Compound	Space group	System	Method	Remark	Specific surface energy [J/m²]
FeO (iron(II) oxide)	C2/c	(101) face	r2SCAN meta-GGA	-	0.5
Al1 Pt1 Tm1(001)	Pnma	outermost layer Tm, subsurface Pt	r2SCAN meta-GGA	-	1.7
As1 Mg2 N3(110)	Cmc21	-	r2SCAN meta-GGA	-	1.7
Au2 Pd1 Sn4(010)	C2/m	film thickness 6.3 Å	r²SCAN+SOC	doubtful: it includes the strain energy of another functional's geometry	0.8